First-principles data

* Sc2Ba3O5Te (space group P4/mmm): r²SCAN rms displacement along one axis at 298 K (Ba) 0.089 Å, rms displacement along one axis at 298 K (Sc) 0.071 Å, rms displacement along one axis at 298 K (O) 0.097 Å, rms displacement along one axis at 298 K (Te) 0.096 Å